DFT results

We ran DFT (r2SCAN) on a neutral Er vacancy in KErW2O8 (space group C2/c) (Er-rich) and found that its unrelaxed formation energy is 17.80 eV and its change of net moment without 4f moments is 1 μB.

We ran DFT (r2SCAN) on tetragonal La2NiPd3Ge4 (space group P-4m2) and found that its shear modulus is 35.2 GPa, its Young's modulus is 95.9 GPa, its Poisson ratio is 0.36, its density is 8.27 g/cm³, its hydrostatic bulk modulus is 117 GPa and its universal anisotropy index is 0.69.

When rhombohedral Cu3VTe3S (space group R3m) is calculated with r2SCAN shifted to the HSE06 gap, the calculated onset above band gap is 0.64 eV, the onset of direct absorption at 10 per μm is 1.88 eV, the direct absorption at 589 nm is 36 per μm and the efficiency of an ideal solar cell 0.5 μm thick by direct absorption is 16.2 %.

We ran DFT (r2SCAN) on rhombohedral Gd7O12 (space group R-3) and found that its nearest neighbours (Gd–O) is 2.24 Å.

When β-TiCu3 is calculated with hybrid DFT (HSE06) (remark: without LO-TO splitting), the highest zone-center phonon frequency is 266 cm-1.

We ran r2SCAN+rVV10 on rhombohedral Y3ScS6 (space group R-3) and found that its lattice thermal conductivity along a at 300 K by the Boltzmann equation in r2SCAN is 5.42 W/(m K), its lattice thermal conductivity along b at 300 K by the Boltzmann equation in r2SCAN is 5.42 W/(m K), its lattice thermal conductivity along c at 300 K by the Boltzmann equation in r2SCAN is 4.46 W/(m K), its free path beyond which half of the heat is carried at 300 K by the Boltzmann equation in r2SCAN is 93.7 nm, its mean lattice thermal conductivity with one isotope of each element at 300 K by the Boltzmann equation in r2SCAN is 5.11 W/(m K) and its share of the heat-carrying phonons' scattering that is by four-phonon collisions at 300 K by the Boltzmann equation in r2SCAN is 4.4 %.

When monoclinic Ta2Nb4AsP5 (space group Cm) is calculated with rSCAN (remark: doubtful: it includes the strain energy of another functional's geometry), the formation energy is -1.04 eV/atom.

We ran DFT (r2SCAN) on full-Heusler Mn2TiSi and found that its magnetisation is 0.49 T and its spin polarisation at Fermi level is -100 %.

We ran r2SCAN+U shifted to the HSE06 gap on tetragonal CrTiTaO6 (space group P42nm) and found that its refractive index at 589 nm (across c) is 2.31 and its refractive index at 589 nm (along c) is 2.46.

When monoclinic Ga2AlAsTe3 (space group Cm) is calculated with r2SCAN+rVV10 and r2SCAN (remark: signs depend on the cell's orientation), the piezoelectric stress coefficient (e31) is -0.13 C/m², the piezoelectric stress coefficient (e32) is -0.13 C/m², the piezoelectric stress coefficient (e33) is -0.13 C/m² and the piezoelectric stress coefficient (e35) is 0.02 C/m².

When ThCr2Si2-type LaCo2P2 is calculated with DFT (r2SCAN), the shear modulus is 63.7 GPa, the Young's modulus is 163 GPa, the Poisson ratio is 0.28, the density is 6.64 g/cm³, the hydrostatic bulk modulus is 121 GPa and the universal anisotropy index is 1.3.

When orthorhombic Cu2PSe3 (space group Imm2) is calculated with DFT (r2SCAN), the formation energy is -0.15 eV/atom.

We ran PBEsol+DMFT on tetragonal Ti2MoMn3 (space group P4/mmm) and found that its largest lasting moment of a d shell in the paramagnet is 0.357 μB, its largest instantaneous moment of a d shell is 1.896 μB and its mass enhancement of the quasiparticles is 1.358.

When hexagonal TaCu (space group P-6m2) is calculated with MACE-MPA-0 (machine-learned potential), the shear modulus (Hill average) is 17.24 GPa, the Young's modulus (Hill average) is 49.60 GPa, the elastic constant C11 is 178.0 GPa, the elastic constant C12 is 172.3 GPa, the elastic constant C13 is 71.30 GPa and the elastic constant C33 is 234.4 GPa.

When cubic HfRhCu4 (space group F-43m) is calculated with DFT (r2SCAN), the absorption of a small sphere in water (400 to 700 nm) is 13 μm²/μm³ and the absorption of a small sphere in water (700 to 1350 nm) is 5.5 μm²/μm³.

We ran r2SCAN with HSE06 band edges on B_Ge in triclinic Ge5Si11 (space group P1) (1a (0, 0, 0), allowed μi giving the lowest defect ΔHf) and found that its formation energy with Fermi level at valence band top (charge 0) is 1.19 eV and its formation energy with Fermi level at valence band top (charge -1) is 1.22 eV.

We ran r2SCAN+U on monoclinic CoMnSc2O6 (space group P21/c) and found that its volume is 10.0 Å³/atom.

We ran DFT (r2SCAN) on cubic Cr3RhN (space group Pm-3m) and found that its interband ε2 (3 eV) is 13 and its interband ε2 (5 eV) is 8.1.

When BaGa2Te2Se2 (space group Cccm) is calculated with r2SCAN+rVV10 shifted to the HSE06 gap, the refractive index at 589 nm (along a) is 2.95, the refractive index at 589 nm (along b) is 2.51 and the refractive index at 589 nm (along c) is 2.92.

We ran r2SCAN+rVV10 with HSE06 band edges on Pca21 PtGeSe(010) on F-43m InP(110), fit 2 and found that its valence offset (film less substrate) is 0.639 eV and its conduction offset (film less substrate) is 0.154 eV.

We ran DFT (r2SCAN) on orthorhombic KCu2H3 (space group Cmcm) and found that its formation energy is -0.09 eV/atom.

We ran r2SCAN+rVV10 with HSE06 band edges on the PdSi(011)/SnNb2O6(100) interface (remark: this method failed a lab check: a barrier's change between two metals on one substrate) and found that its electron barrier is 0.60 eV and its hole barrier is 1.88 eV.

We ran r2SCAN+D4 on orthorhombic Ga3AlPAs3 (space group Pmm2) ((001) in-plane biaxial strain of +1.5%, no out-of-plane cell relaxation) and found that its static dielectric constant is 12.4.

When V_Be in tetragonal MgBeSi2P4 (space group I-4) is calculated with r2SCAN with HSE06 band edges, the transition level above valence band (+2/+1) is 0.63 eV, the transition level below conduction band (+2/+1) is 1.34 eV, the transition level above valence band (-1/-2) is 1.15 eV and the transition level below conduction band (-1/-2) is 0.83 eV.